First-principles data

At the DFT-r2SCAN level, Y5Sn3 on AlN(000-1) shows a specific interfacial energy of 2.23 J m⁻².
According to r2SCAN + spin-orbit coupling, InPt<sub>2</sub>Hf<sub>2</sub>Sb (I-42d) (remark: The undoped crystal's own electrons and holes change the coefficient by 10 μV/K or more up to 10¹⁸ per cm³ at 900 K, and the second set's often at heavier doping and lower temperature too. Those values hang on the gap, and on giving electrons and holes the same relaxation time. HSE06 gives these bands a gap of 1.10 eV) has a σ<sub>a</sub>/τ (undoped, 600 K) of 0.0013 ×10¹⁸ per Ω m s, a σ<sub>a</sub>/τ (undoped, 900 K) of 0.045 ×10¹⁸ per Ω m s, an intrinsic σ/τ along c at 600 K of 0.0013 ×10¹⁸ per Ω m s and an intrinsic σ/τ along c at 900 K of 0.043 ×10¹⁸ per Ω m s.
According to DFT-r2SCAN, Be<sub>8</sub>RhTa<sub>3</sub> (P3m1) has a C<sub>abs</sub>/V of a small sphere in water (400–700 nm) of 13 μm²/μm³ and a C<sub>abs</sub>/V of a small sphere in water (700–1350 nm) of 3.5 μm²/μm³.
According to r2SCAN+D4, W<sub>2</sub>BiSmO<sub>9</sub> (Pnma) has an E<sub>f</sub> of -2.54 eV per atom.
At the DFT-r2SCAN level, the (001) surface of tetragonal scheelite VBiO<sub>4</sub> (I4<sub>1</sub>/a) (terminated by 2 O, with BiV beneath) shows a surface energy σ of 0.49 J m⁻².
At the r2SCAN+rVV10 shifted to the HSE06 gap level, MnCsAs (P4/nmm) shows a long-wavelength refractive index of 2.75, an electronic contribution to the dielectric constant of 7.58, a real refractive index (589 nm) of 3.28, a birefringence Δn at long wavelengths of 0.199, a 589 nm birefringence of 0.362 and an absorption threshold for vertical transitions at α = 1 μm⁻¹ of 1.79 eV.
At the MS-B86bl level, NbBaN<sub>2</sub>O<sub>8</sub> (P-3m1) shows a density of electronic states g(E) within roughly 0.4 eV on either side of the Fermi level of 0.200 states/eV per atom.
According to DFT-r2SCAN, AgNi<sub>9</sub>Fe<sub>2</sub> (P4/mmm) has a Fe atomic magnetic moment μ(Fe) of 3.15 μ_B.
At the DFT-r2SCAN level, In<sub>5</sub>S<sub>8</sub> (F-43m) shows a μ<sub>0M</sub> of 0.038 T and a spin polarisation at the Fermi level of -96 %.
At the r2SCAN+rVV10 level, Bi<sub>4</sub>Ag<sub>3</sub>PdBa<sub>2</sub> (P-4m2) shows a n(Bi 6s) per atom summed over filled states of 1.8, a DOS-weighted average of E − E<sub>F</sub> over occupied Bi 6s states of -11.09 eV, a n(Bi 6p) per atom summed over filled states of 3.9 and a DOS-weighted average of E − E<sub>F</sub> over occupied Bi 6p states of -2.69 eV.
According to DFT-r2SCAN, TaPtZnO<sub>6</sub> (P4<sub>2</sub>nm) has a Zn 3d partial density of states at the Fermi level per eV per Zn atom of 0.068, a Pt 5d partial density of states at the Fermi level per eV per Pt atom of 0.83, a Ta 5d partial density of states at the Fermi level per eV per Ta atom of 0.061 and an O 2p partial density of states at the Fermi level per eV per O atom of 0.28.
At the DFT-r2SCAN level, Al<sub>4</sub>Pt (C2/m) shows an E<sub>f</sub> of -0.51 eV per atom.
At the r2SCAN shifted to the HSE06 gap level, In<sub>3</sub>O<sub>4</sub>F (Cc) shows a computed E<sub>onset</sub> − E<sub>g</sub> of 0.27 eV, an absorption threshold for vertical transitions at α = 10 μm⁻¹ of 4.21 eV, an optical absorption coefficient for vertical transitions at a wavelength of 589 nm of 0.00 per μm and a theoretical maximum power conversion efficiency of a 0.5 μm thick solar cell from direct absorption of 4.5 %.
At the DFT-r2SCAN level, ZrSc (C2/m) shows a real part of the dielectric function at 633 nm of 1.9 and an imaginary part of the dielectric function at 633 nm of 27.
At the DFT-r2SCAN level, In<sub>4</sub>Zr<sub>3</sub>Sc (P4/mmm) shows a C<sub>abs</sub>/V of a small sphere in water (400–700 nm) of 14 μm²/μm³ and a C<sub>abs</sub>/V of a small sphere in water (700–1350 nm) of 6.9 μm²/μm³.
At the DFT-r2SCAN level, Al<sub>3</sub>Au<sub>2</sub>NiZr<sub>2</sub>Hf (Amm2) (remark: metallic, and in good metals electrons carry most of the heat) shows a Pugh's ratio B/G of 2.08, a compressional wave velocity of 5.10 km s⁻¹, a S-wave velocity V<sub>S</sub> of 2.76 km s⁻¹, a Debye velocity of 3.08 km s⁻¹, a Debye characteristic temperature of 353 K and a minimum lattice thermal conductivity κ<sub>min</sub> of 0.88 W/mK.
At the DFT-r2SCAN level, Ti<sub>3</sub>Zn<sub>2</sub>O<sub>8</sub> (P2<sub>1</sub>/c) shows a computed band gap of 3.23 eV.
At the r2SCAN+rVV10 with HSE06 band edges level, BiOCl monolayer in contact with ZrC(100) (remark: this method failed a lab check: a barrier's change between two contacts, against spectra) shows a hole injection barrier of 3.85 eV.
At the DFT-PBEsol level, WTaN<sub>2</sub> (P-6m2) ((0001) plane strained biaxially by -2.4%) shows a density of electronic states g(E) within roughly 0.2 eV on either side of the Fermi level of 0.371 states/eV per atom, a Fermi velocity averaged over the Fermi surface of 6.174 10⁵ m/s, an energy relative to the unstrained structure of 30.40 meV/atom and an average in-plane stress (tensile positive) of -20.41 GPa.
According to DD-RSH-CAM, W<sub>La</sub> in W<sub>2</sub>LaRbO<sub>8</sub> (C2/m) has an E(+3/+2) - E<sub>VBM</sub> of 3.54 eV, an E<sub>CBM</sub> - E(+3/+2) of 3.16 eV, an E(+2/+1) - E<sub>VBM</sub> of 4.02 eV, an E<sub>CBM</sub> - E(+2/+1) of 2.68 eV, an E(+1/0) - E<sub>VBM</sub> of 4.92 eV and an E<sub>CBM</sub> - E(+1/0) of 1.78 eV.
According to r2SCAN+rVV10, the (111) surface of SnTe5 (P2/m) has a surface energy σ of 0.36 J m⁻².
At the DFT-r2SCAN level, Ca3La4Co2 (C2/m) shows an avg. Bader vol. (Ca) of 34.4 Å3, an avg. Bader vol. (La) of 40.2 Å3 and an avg. Bader vol. (Co) of 29.1 Å3.
According to DFT-r2SCAN, Ga<sub>3</sub>IrHf<sub>3</sub> (Cmcm) has a product of resistivity and electron mean free path along the least favourable axis of 30.2 ×10⁻¹⁶ Ω m².
According to BEEF-vdW, TiSiC<sub>2</sub> (Pmn2<sub>1</sub>) has an E<sub>f</sub> of -0.15 eV per atom.
At the DFT-r2SCAN level, Ga<sub>2</sub>InBaGe (Imm2) shows an elastic modulus c<sub>11</sub> of 66.4 GPa, an elastic modulus c<sub>12</sub> of 49.6 GPa, an elastic modulus c<sub>13</sub> of 38.0 GPa, an elastic modulus c<sub>22</sub> of 70.8 GPa, an elastic modulus c<sub>23</sub> of 26.4 GPa and an elastic modulus c<sub>33</sub> of 82.5 GPa.
At the DFT-r2SCAN level, the (110) surface of quaternary Heusler GaCoFeCr (F-43m) (GaCoFeCr-terminated, with GaCoFeCr beneath) shows an average surface stress (f<sub>xx</sub> + f<sub>yy</sub>)/2 (positive in tension) of 1.0 N/m.
According to DFT-r2SCAN, Ir<sub>2</sub>CaSb<sub>2</sub> (P4/nmm) has a product of resistivity and electron mean free path along the least favourable axis of 57.3 ×10⁻¹⁶ Ω m².
At the r2SCAN+D4 level, 1T-ZrSe<sub>2</sub> shows an exfoliation energy per unit area of 14.3 meV/Å², an ionisation energy of a free-standing layer of 5.981 eV, a net magnetic moment per unit area of a freestanding monolayer of 0 μB per nm², a computed monolayer E<sub>g</sub>,dir − E<sub>g</sub> of 0.59 eV and a computed bulk-to-monolayer band-gap widening of 0.15 eV.
According to DFT-r2SCAN, Ga<sub>2</sub>AgMg<sub>3</sub> (P4/mmm) has an Ag 4d partial density of states at the Fermi level per eV per Ag atom of 0.030, a Ga 4s partial density of states at the Fermi level per eV per Ga atom of 0.11 and a Ga 4p partial density of states at the Fermi level per eV per Ga atom of 0.43.
At the DFT-r2SCAN level, BaPd2As2 (P21/m) shows an interband contribution to ε<sub>2</sub> at 0.5 eV of 51, an interband contribution to ε<sub>2</sub> at 0.75 eV of 37, an interband contribution to ε<sub>2</sub> at 1 eV of 30, an interband contribution to ε<sub>2</sub> at 1.25 eV of 23, an interband contribution to ε<sub>2</sub> at 1.5 eV of 13 and an interband contribution to ε<sub>2</sub> at 2 eV of 7.4.
According to r2SCAN+rVV10 shifted to the HSE06 gap, C36H34N4O4 (P-1) has a n (λ = 589 nm, E at 18° to a) of 1.65, a principal refractive index at 589 nm (axis inclined 23° to c) of 2.02 and a refractive index for 589 nm light polarised at an angle of 27° to the b-axis of 3.51.
According to DFT-r2SCAN, CaB<sub>2</sub>S<sub>4</sub> (Cc) has a B<sub>0</sub> of 37 GPa.